Calculated properties

Q: What does PW91 give for MgNiO2 [R-3m]?
A: The net moment is 0.00 μB/formula unit.

Q: What does HSE06 give for CrCo₂PtN [P4/mmm] (remark: another spin order may be lower)?
A: The net moment is 6.45 μB/formula unit.

Q: What does r²SCAN give for Mn₃Rh₃Pt₂ [Cmmm]?
A: The net moment is 0.00 μB/formula unit.

Task: estimate the r²SCAN result for AgZn2GaO4 [I-42m].
Answer: net moment 0.00 μB/formula unit